Calculated properties

| Crystal | Space group | System | Method | Result |
|---|---|---|---|---|
| cesium 5-azidotetrazolate | P2<sub>1</sub>2<sub>1</sub>2<sub>1</sub>, #19 | - | r²SCAN | rigidity modulus 5.9 GPa; tensile modulus 15.3 GPa; Poisson ratio 0.28; volumetric mass density 2.76 g/cm3; K 10.8 GPa; elastic anisotropy index Aᵁ 1.1 |
| SrNiRh | Imma, #74 | - | r²SCAN | V/N 17.8 Å^3/atom |
| BaFeAsO | P4/nmm, #129 | - | HSE | calculated band-gap energy 0.00 eV |
| CaGeSiO<sub>5</sub> | C2/c, #15 | at 300 K | r²SCAN | phonon frequency below which 50% of the heat is carried 79 cm⁻¹; phonon frequency below which 90% of the heat is carried 268 cm⁻¹ |